Calculations on Hf5Ni [P4/mmm] with r2SCAN yield a lowest zone-center optical phonon frequency (negative if imaginary) of 49.79 cm^-1.